{"formula": "ZnHgTe2", "sg": "I-42d, tetragonal", "case": "temperature: 300", "xc": "PBEsol", "phonon contribution to the thermal conductivity along c at room temperature (Peierls–Boltzmann equation, GGA-PBEsol) [W/(m·K)]": 1.71}